crystal	space group	theory	remark	result
Mg6MnS8	Fm-3m	r2SCAN meta-GGA	-	mean combined spin moment of each Mn atom and the polarization it induces 3 μ_B
F6Ge2Mn	#15	r²SCAN+U+rVV10	-	mean combined spin moment of each Mn atom and the polarization it induces 5 μ_B
Al3Co2V	#123	r2SCAN meta-GGA	The state that began with all its spins parallel has moments of quite other sizes, and lies 28 meV per spin above this order in r2SCAN, which is far less than in the model. So its spins don't follow the model, and none of these values can be relied on	mean combined spin moment of each V atom and the polarization it induces 1.75 μ_B; mean combined spin moment of each Co atom and the polarization it induces 0.53 μ_B
B2O4V	#15	r²SCAN+U	-	mean combined spin moment of each V atom and the polarization it induces 3 μ_B
F4FeGe	#15	r²SCAN+U+rVV10	-	mean combined spin moment of each Fe atom and the polarization it induces 4 μ_B
AlTaV2	#123	r2SCAN meta-GGA	The state that began with all its spins parallel has lost its moments, and lies 170 meV per spin above this order in r2SCAN, which is far less than parallel spins do in the model. So its spins don't follow the model, and none of these values can be relied on	mean combined spin moment of each V atom and the polarization it induces 2 μ_B
VTe2	C2/m	r2SCAN meta-GGA	-	mean combined spin moment of each V atom and the polarization it induces 1.41 μ_B
Cl6MnNaPb	#5	r²SCAN+U+rVV10	Some of its fitted couplings may be false, so none of these values can be relied on	mean combined spin moment of each Mn atom and the polarization it induces 4 μ_B
CaFeSi2	#11	r2SCAN meta-GGA	-	mean combined spin moment of each Fe atom and the polarization it induces 1.68 μ_B
Tl2Mn2O7	Fd-3m	r²SCAN+U	-	mean combined spin moment of each Mn atom and the polarization it induces 3 μ_B
H5MnRb2	#123	r2SCAN meta-GGA	-	mean combined spin moment of each Mn atom and the polarization it induces 3.77 μ_B
Cl6MnV	#1	r²SCAN+U+rVV10	-	mean combined spin moment of each Mn atom and the polarization it induces 4 μ_B; mean combined spin moment of each V atom and the polarization it induces 2 μ_B
Sr2NiSbO6	I4/m	r²SCAN+U	-	mean combined spin moment of each Ni atom and the polarization it induces 1 μ_B
CrMg6O8	#225	r²SCAN+U	-	mean combined spin moment of each Cr atom and the polarization it induces 2 μ_B
Rb2CuFeCl6	Fm-3m	r²SCAN+U	-	mean combined spin moment of each Fe atom and the polarization it induces 5 μ_B
F9Mn2Tl3V	#164	r²SCAN+U	-	mean combined spin moment of each Mn atom and the polarization it induces 5 μ_B; mean combined spin moment of each V atom and the polarization it induces 3 μ_B
Gd2O5Se2Zr2	#139	r2SCAN meta-GGA	-	mean combined spin moment of each Gd atom and the polarization it induces 7 μ_B
PrCoSi	P4/nmm	r2SCAN meta-GGA	With all its spins parallel, the crystal lies 9.2 meV per spin above this order in r2SCAN, which is far less than in the model. So its spins don't follow the model, and none of these values can be relied on	mean combined spin moment of each Co atom and the polarization it induces 0.50 μ_B
Al4FeY	#51	r2SCAN meta-GGA	The state that began with all its spins parallel has moments of quite other sizes, and lies 33 meV per spin above this order in r2SCAN, which is far less than in the model. So its spins don't follow the model, and none of these values can be relied on	mean combined spin moment of each Fe atom and the polarization it induces 0.86 μ_B
Ag2F3	#167	r2SCAN meta-GGA	-	mean combined spin moment of each Ag atom and the polarization it induces 0.50 μ_B
ZnMnF4	P21/c	r²SCAN+U	-	mean combined spin moment of each Mn atom and the polarization it induces 5 μ_B
Fe2O9Sr3Ti	#164	r2SCAN meta-GGA	-	mean combined spin moment of each Fe atom and the polarization it induces 3.98 μ_B
AlRh2V	#139	r2SCAN meta-GGA	-	mean combined spin moment of each V atom and the polarization it induces 1.06 μ_B
Ge2I6V	#12	r²SCAN+U+rVV10	-	mean combined spin moment of each V atom and the polarization it induces 3 μ_B
AsCaClEu	#160	r²SCAN+U	-	mean combined spin moment of each Eu atom and the polarization it induces 6.98 μ_B
KCuPO4·H2O	#14	r²SCAN+U	-	mean combined spin moment of each Cu atom and the polarization it induces 1 μ_B
Br4Cl2K2Os	#12	r²SCAN+rVV10	-	mean combined spin moment of each Os atom and the polarization it induces 2 μ_B